Within HSE06, Ba₃SiS₅ [Pnma, No. 62] is found to have a computed least direct gap of 3.82 eV.
A substitutional Al impurity at the In site (Al_In) (site 3 of 5) in In₅Ga₃P₄As₄ [P3m1, No. 156] (1/15 substitution) was studied in r²SCAN (remark: doubtful), where its substitution energy equals -0.67 eV.